Calculated properties

r2SCAN+rVV10 with HSE06 band edges run on MoTeS/WSTe van der Waals heterostructure (remark: unreliable, as it has next to no gap) finished: electron barrier from the lower sheet into the upper = -1.31 eV
r2SCAN+rVV10 with HSE06 band edges run on MoSTe/ZrS2 van der Waals heterostructure (remark: unreliable, as it has next to no gap) finished: electron barrier from the lower sheet into the upper = 1.252 eV